Crystal, Space group, Case, Theory, Remark, ΔE_sub [eV]
La8AsSe4S3, "R-3m, rhombohedral", "Y on the La site (next to 3 S and 3 Se), on 1 of 16 sublattice sites", r2SCAN, -, 0.5
Pt2PdAl, Fmmm, "Sn substituting for Al, 1 in 8", r2SCAN+SOC, doubtful: it includes the strain energy of another functional's geometry, 1.3
Sn4S6SeTe, "Cm, monoclinic", "Sb on the Sn site (next to 5 S and 1 Te), on 1 of 8 sublattice sites", PBEsol+D3(BJ), doubtful: it includes the strain energy of another functional's geometry, 0.9
MgBiO3, "R3, rhombohedral", "Na on the Mg site (site 2 of 2), on 1 of 8 sublattice sites", PBEsol, -, 3.2